Computed values

SrNi₂F₈ (strontium nickel fluoride) [C2, no. 5], temperature: 600 K
functional: r2SCAN+U
median phonon MFP for thermal transport: 4.0 nm
median v_g (heat carriers): 2.4 km/s
median relaxation time τ of the heat carriers: 1.5 ps

27R-carborundum, nitrogen at the carbon position, 3a site (0, 0, 0.47), most favorable growth conditions for the defect
functional: r2SCAN with HSE06 band edges
E_form (E_F at midgap): 0.20 eV